Calculated properties

Formula; Symmetry; Functional; hot-electron lifetime at 2 eV (G0W0) [fs]; G0W0 electron inelastic scattering length at 2 eV [nm]; G0W0 electron inelastic scattering length at 5 eV [nm]; G0W0 hole lifetime at 2 eV [fs]; Inelastic mean free path (IMFP) of 2 eV holes from G₀W₀ [nm]
Zr4Co2N; Fd-3m, No. 227; G0W0 from r2SCAN; 4.6; 1.2; 0.4; 3.7; 0.2